Ba3LaIr2O9 (C2/c) was studied in r²SCAN, where its magnetic moment equals 0.07 μ_B/atom.
Within r²SCAN, cubic Rh2NbGa intermetallic (Fm-3m) is found to have a maximum atomic magnetic moment μ_max of 0.39 μB, a μ_0M_s of 0.21 T, an absolute DOS spin polarization at E_F of 14 % and an energetic preference for ferromagnetism over the lowest-lying alternative ordering of 6 meV per magnetic atom.
FeSi3 (P21/m) was studied in r²SCAN, where its magnetic moment equals 0.00 μ_B/atom.
Within r²SCAN, cubic Zr4Pt2N (zirconium platinum nitride) (Fd-3m) is found to have an optical dielectric constant (real part, 633 nm) of 4.4 and a dielectric loss factor ε″ at 633 nm wavelength of 18.
triclinic C8H15ClN4O3 (P-1) was studied in HSE, where its calculated electronic band gap equals 3.27 eV.
Within r²SCAN+U, triclinic Sr2MnMoO6 (strontium manganese molybdenum oxide) (P1) is found to have a minimum molybdenum–oxygen bond distance d_min of 1.85 angstrom, a minimum manganese–oxygen bond distance d_min of 1.91 angstrom and a minimum strontium–oxygen bond distance d_min of 2.52 angstrom.
NiMnTe (F-43m) was studied in r²SCAN, where its μ_0M_s equals 1.08 T and its spin polarisation at the Fermi level equals 63 %.
Within HSE, orthorhombic Na3PS4 (sodium tetrathiophosphate) (Pmn2_1) (lattice parameters set to Na3PSe4 values) is found to have a ⟨d_NN⟩ of 2.353 angstrom and a mean distance between the S site and its first-shell neighbors of 2.058 angstrom.
Within Boltzmann equation in PET-MAD, on a structure that the potential relaxed and DFT didn't, monoclinic CsRbLa2Si2O8 (P2_1) (temperature: 300) is found to have a mean phonon thermal conductivity κ_ph at 300 K from the Peierls-Boltzmann equation with a learned interatomic potential of 1.28 W/(m K), a BTE-calculated κ_latt in the direction of easiest heat flow at 300 K (ML interatomic potential) of 1.50 W/(m K), a κ_L along the lowest-κ direction at 300 K (MLIP, BTE) of 1.04 W/(m K), a max/min LTC anisotropy at 300 K (MLIP-BTE) of 1.45, a mean phonon thermal conductivity κ_ph at 300 K for isotopically pure material (Boltzmann transport, machine-learned force field) of 1.29 W/(m K) and an average phonon linewidth as a percentage of frequency at 300 K from a BTE calculation with a machine learning potential (MLP) of 2.80 %.
Within PET-MAD-S 1.6 (machine-learned potential), tetragonal Na2AsF5 (I4mm) (remark: without LO-TO splitting) is found to have a highest phonon wavenumber at q = 0 (without LO–TO splitting) of 662 cm^-1.
Within r²SCAN+rVV10, a-Sn0.5Zn0.34Al0.16O1.58 (remark: a learned potential made the glass) is found to have a site-averaged Al Born charge of 2.95 e, a site-averaged O Born charge of -2.02 e, a site-averaged Sn Born charge of 3.97 e and a site-averaged Zn Born charge of 2.21 e.
triclinic LuV2O6 (lutetium vanadium oxide) (P-1) was studied in r²SCAN+U, where its energy above the convex hull equals 65 meV atom⁻¹ and its mass density equals 5.89 g cm⁻³.